Q: What does r2SCAN+rVV10 give for tetragonal Ba4TiP4 (P4_2/nmc, #137)?
A: The elastic stiffness constant C11 is 63.3 GPa, the elastic stiffness constant C12 is 39.9 GPa, the elastic stiffness constant C13 is 30.2 GPa, the elastic stiffness constant C33 is 70.5 GPa, the elastic stiffness constant C44 is 17.1 GPa and the elastic stiffness constant C66 is 33.0 GPa.

Task: estimate the DFT (r2SCAN) result for monoclinic Sr3AgZn (P2_1/m, #11).
Answer: elastic stiffness constant C46 0.8 GPa

Task: estimate the DFT (r2SCAN) result for tetragonal HfTa5Mo4 (P4/mmm, #123).
Answer: elastic stiffness constant C11 344 GPa, elastic stiffness constant C12 145 GPa, elastic stiffness constant C13 144 GPa, elastic stiffness constant C33 313 GPa, elastic stiffness constant C44 49.4 GPa and elastic stiffness constant C66 47.6 GPa

Task: estimate the r2SCAN+rVV10 result for GeSeS (Pmm2).
Answer: elastic stiffness constant C44 10.0 GPa, elastic stiffness constant C55 7.0 GPa and elastic stiffness constant C66 1.3 GPa